Simulation summary

We ran r2SCAN+rVV10+SOC on HfZrTa4 (space group F-43m) and found that its cell volume (24 atoms) is 474.8 Å³ and its volume per atom is 19.78 Å³.
We ran DFT (PBEsol) on rhombohedral CuAl4Si (space group R-3m, no. 166) and found that its cell volume (hexagonal axes) is 301.1 Å³ and its number of formula units Z is 3.
We ran SCAN+rVV10 on cubic CuS (space group F-43m, no. 216) and found that its cell volume (Z = 4) is 135.1 Å³.
When Ti4Nb5In2 (space group C2/m) is calculated with DFT (r2SCAN), the cell volume (22 atoms) is 400.4 Å³.
When tetragonal CoNi2Be5 (space group P4/mmm, no. 123) is calculated with DFT (r2SCAN), the cell volume is 67.52 Å³ and the number of formula units Z is 1.
We ran DFT (PBEsol) on trigonal AuB (space group P-3m1, no. 164) and found that its cell volume is 49.89 Å³ and its number of atoms in the cell is 4.
We ran DFT (PBEsol) on tetragonal MoSn2O6 (space group P4_2/mnm, no. 136) (remark: doubtful) and found that its cell volume (18 atoms) is 216.3 Å³ and its volume per atom is 12.01 Å³.
We ran PBE+U on orthorhombic LaDyFe2O6 (space group Pmc2_1, no. 26) and found that its cell volume (20 atoms) is 240.6 Å³.
We ran DFT (r2SCAN) on LiCdPO4 (space group Pnma) and found that its cell volume is 323.4 Å³, its number of formula units Z is 4 and its volume per atom is 11.55 Å³.
When orthorhombic CoRu4Ir (space group Amm2, no. 38) is calculated with DFT (r2SCAN), the cell volume (12 atoms) is 158.8 Å³.
When cubic Pr3InO (space group Pm-3m, no. 221) is calculated with DFT (r2SCAN), the cell volume (5 atoms) is 126.5 Å³ and the volume per atom is 25.30 Å³.
When monoclinic SnZnO2 (space group Pm, no. 6) is calculated with r2SCAN+rVV10, the cell volume (8 atoms) is 115.4 Å³.
When orthorhombic Ag2ZnSnTe4 (space group Ama2, no. 40) is calculated with DFT (PBEsol), the cell volume is 1003 Å³ and the number of atoms in the cell is 32.
We ran DFT (PBEsol) on tetragonal BaCdAsF (space group P4/nmm, no. 129) and found that its cell volume is 181.5 Å³ and its number of formula units Z is 2.
When In3Al2NP4 (space group R3m) is calculated with PET-OMAD-S (machine-learned potential), the cell volume (hexagonal axes, Z = 3) is 635.2 Å³ and the volume per atom is 21.17 Å³.
When orthorhombic BaZr2Se4 (space group Cmcm, no. 63) is calculated with r2SCAN+rVV10, the cell volume (28 atoms) is 712.6 Å³ and the volume per atom is 25.45 Å³.
When orthorhombic La4Pd3PtP2As2O4 (space group Fmm2, no. 42) is calculated with MACE-MPA-0 (machine-learned potential), the cell volume (64 atoms) is 1153 Å³.
When orthorhombic ZrSi2O6 (space group C222, no. 21) is calculated with MACE-MPA-0 (machine-learned potential), the cell volume is 315.0 Å³ and the number of atoms in the cell is 18.
We ran HSE06+D3 on monoclinic BaSn3S4 (space group P2_1/m, no. 11) and found that its cell volume (16 atoms) is 390.9 Å³.
When hexagonal NaLiBa2Bi2 (space group P-62m, no. 189) is calculated with PET-OMat-S (machine-learned potential), the cell volume is 653.4 Å³, the number of formula units Z is 3 and the volume per atom is 36.30 Å³.
When MgSiO3 (space group C2/m) is calculated with MACE-MPA-0 (machine-learned potential), the cell volume (Z = 4) is 188.6 Å³.
We ran MS0 on trigonal MgPd3Ag2 (space group P-3m1, no. 164) and found that its cell volume is 93.63 Å³ and its number of formula units Z is 1.
We ran PET-OMAD-S (machine-learned potential) on trigonal Sn4Ge7Si (space group P3m1, no. 156) and found that its cell volume is 314.9 Å³ and its number of formula units Z is 1.
When orthorhombic HoMn6Al6 (space group Immm, no. 71) is calculated with DFT (PBE), the cell volume (Z = 2) is 377.0 Å³ and the volume per atom is 14.50 Å³.
We ran Tersoff (force field) on cubic Si5C3 (space group P-43m, no. 215) and found that its cell volume is 101.0 Å³, its number of formula units Z is 1 and its volume per atom is 12.62 Å³.
We ran PET-OMAD-S (machine-learned potential) on triclinic Cs2AuCuTeSe (space group P1, no. 1) and found that its cell volume is 235.3 Å³ and its number of atoms in the cell is 6.
We ran DFT (PBEsol) on MnCo2Ga8 (space group Cmmm) and found that its cell volume is 341.8 Å³ and its number of formula units Z is 2.
When tetragonal Ba2PbGeO6 (space group P4/mmm, no. 123) is calculated with SevenNet-l3i5 (machine-learned potential), the cell volume is 146.7 Å³ and the number of formula units Z is 1.
We ran PBE+D3(BJ) on cubic Sr6SnPbO2 (space group Fm-3m, no. 225) and found that its cell volume is 1080 Å³ and its number of formula units Z is 4.
When hexagonal ordered CaSe0.5S0.5 (space group P6_3/mmc, no. 194) is calculated with DFT (r2SCAN), the cell volume is 197.6 Å³, the number of atoms in the cell is 8 and the volume per atom is 24.70 Å³.
When Au7Cu (space group Cmmm) is calculated with DFT (PBEsol), the cell volume is 261.7 Å³ and the number of formula units Z is 2.
We ran SevenNet-l3i5 (machine-learned potential) on LuCuO2 (space group R-3m) and found that its cell volume (hexagonal axes) is 174.4 Å³, its number of formula units Z is 3 and its volume per atom is 14.53 Å³.